Simulation summary

VF5 (space group P-4) / derived from HSE06, and from the study of self-trapping (r2SCAN+rVV10, with the carrier's self-interaction removed), with any spin-orbit correction / calculated bandgap with any SOC correction, minus the depth of the electron polaron level 2.08 eV
Hf4As8O27 (space group P1) / derived from HSE06, and from the study of self-trapping (r2SCAN, with the carrier's self-interaction removed), with any spin-orbit correction / calculated bandgap with any SOC correction, minus the depth of the electron polaron level 1.60 eV